Computed values

- Sc8Zn3B12 (space group Imm2): r²SCAN density 4.23 g cm⁻³, signed distance to the hull of all other phases (positive above) 43 meV/atom, cohesive energy per atom 5.58 eV/atom, density of states at the Fermi energy 0.30 per eV per atom
- Hf2NbCo9 (space group R-3m): PET-OMat-S (machine-learned potential) bulk elastic modulus 173 GPa
- tellurium hexafluoride (TeF6) (space group Im-3m), pressurized to 8 GPa: DFT-LDA lowest zone-centre optic mode frequency (negative when imaginary) -132.4 cm⁻¹
- YAgS2 (space group Imma): r²SCAN energy above the convex hull 24 meV/atom, cohesive energy per atom 4.77 eV/atom, density 4.90 g cm⁻³
- V2AlB6 (space group P6/mmm): r²SCAN net spin moment 0.0 μB/atom
- Rb4ZnGa12Sb4P6 (space group I-43m): r²SCAN computed bandgap energy 1.1 eV
- K5AuO2Se (space group P4/mmm): mBJ computed smallest direct gap 3.400 eV
- Mo15S19 (space group P63/m): r²SCAN J_s 0.014 T, spin polarisation P(E_F) -17 %
- ilmenite CdTiO3 (space group R-3), at 600 K: r²SCAN lattice thermal conductivity κ_L in the a direction 3.4 W m-1 K-1, κ_lat (b axis) 3.4 W m-1 K-1, phonon thermal conductivity parallel to c 2.8 W m-1 K-1
- Al4NAs2Sb (space group I-4): HISS+SOC computed bandgap energy 1.0 eV
- manganese ditelluride (MnTe2) (space group Cmce), (001) biaxial strain, ε = +1.6%: r2SCAN+rVV10 net spin moment 1.1 μB/atom
- C15H13ClN2OS (space group P-1): r2SCAN+rVV10 formation energy -0.1 eV/atom